Mg(NH3)2Cl2 in C2/m, V(Cl)
functional: r2SCAN+rVV10 with HSE06 band edges
remark: The perfect crystal gains by a distortion that a defect or a carrier set off in another calculation, so it is probably unstable at 0 K, and these numbers are for the undistorted form
0–0 transition energy for hole capture starting from charge state 0: 4.69 eV
Franck–Condon relaxation energy on hole trapping by the 0 charge state: 1.12 eV
average vibrational quantum for hole capture by a center of charge 0: 63 meV
lower-bound estimate of the Huang–Rhys parameter S for hole trapping in charge state 0: 17.8
classical nonradiative hole-trapping barrier (defect charge 0 before capture): 2.83 eV
luminescence band maximum for radiative capture of a hole by the defect with charge 0: 3.57 eV

CaBi2O4 in C2/m, O(i)
functional: r2SCAN with HSE06 band edges
0–0 transition energy for hole capture starting from charge state -2: 1.49 eV
Franck–Condon relaxation energy on hole trapping by the -2 charge state: 0.65 eV
average vibrational quantum for hole capture by a center of charge -2: 41 meV
lower-bound estimate of the Huang–Rhys parameter S for hole trapping in charge state -2: 15.9
classical nonradiative hole-trapping barrier (defect charge -2 before capture): 0.27 eV
luminescence band maximum for radiative capture of a hole by the defect with charge -2: 0.84 eV